First-principles data

When a (001)-oriented surface of BiScSe₃ (Pnma, #62) is calculated with r2SCAN+rVV10, the E_surf is 0.2 J/m². When a (001)-oriented surface of La₃Mn₄Sn₄ (Immm, #71) (slab: large) is calculated with RPBE, the E_ads(N) from RPBE is -1.88 eV, the E_ads(O) from RPBE is -2.65 eV and the ΔE_N* − ΔE_O* (RPBE) is 0.767 eV. When rock-salt gallium nitride (Fm3̄m, #225) is calculated with DFT-LDA, the density is 7.61 g/cm³ and the energy relative to competing phases is 441 meV atom⁻¹. In the lab, GaN (P63mc) shows a density of 6.1 g/cm³ (298 K). When Ti₃RhIr₂Ga₃ (P6̄2m, #189) is calculated with r²SCAN, the formation energy from the elements is -0.9 eV/atom. When RbLiZnO₂ (P3m1, #156) (lattice fixed to that of KLiZnO₂) is calculated with GGA-PBEsol, the wavenumber of the lowest-lying optical phonon at the Brillouin zone centre (negative if imaginary) is 100.0 1/cm, the ε_∞ (isotropic average) is 3.862, the directionally averaged long-wavelength refractive index is 1.965 and the signed birefringence (n_ε − n_ω) is 0.018. When YRhPd₂Ga₄ (R3̄m, #166) is calculated with r²SCAN, the plasma energy ħω_p is 4.66 eV, the √⟨v_F²⟩ is 6.21 ×10⁵ m/s, the λ × ρ_0 is 14.8 ×10⁻¹⁶ Ω m², the smallest intraband plasma frequency is 2.98 eV, the ħω_p (max) is 5.30 eV and the resistivity × MFP along the best axis is 11.8 ×10⁻¹⁶ Ω m². We ran r2SCAN+rVV10 on IrIn₃ (P4₂/mnm, #136) and found that its total magnetic moment per atom is 0.0 μB/atom. We ran r²SCAN on interstitial Mn (Mnᵢ) diffusion in gallium antimonide (1+ charge state, unpaired electrons: 4) and found that its 3D migration barrier is 0.19 eV. When SrIrPdAl₂ (P4/nmm, #129) is calculated with r²SCAN, the Re ε_r at 633 nm wavelength is -6.5 and the imaginary dielectric function ε_2(633 nm) is 15. We ran r2SCAN+rVV10 with HSE06 band edges on a rhombohedral CaGa₂As₂ (101̄4)/tetragonal BaTiO₃ (100) stack and found that its valence band offset of CaGa₂As₂ with respect to BaTiO₃ is 3.98 eV and its conduction band offset of CaGa₂As₂ with respect to BaTiO₃ is 1.10 eV. When 1T-HfSe2 (P-3m1) (+1% uniaxial strain along [0001]) is calculated with rev-vdW-DF2, the wavenumber of the lowest-lying optical phonon at the Brillouin zone centre (negative if imaginary) is 93.07 1/cm, the direction-averaged lattice contribution to the thermal conductivity at 300 K is 8.129 W m⁻¹ K⁻¹, the κ_lat ⊥ c at 300 K is 11.12 W m⁻¹ K⁻¹, the lattice thermal conductivity in the c direction at 300 K is 2.149 W m⁻¹ K⁻¹ and the directionally averaged lattice thermal conductivity at 300 K without isotope scattering is 8.207 W m⁻¹ K⁻¹. When Mg2Hg2SSeTe2 (Cmm2) is calculated with GGA-PBEsol, the wavenumber of the lowest-lying optical phonon at the Brillouin zone centre (negative if imaginary) is 16.70 1/cm.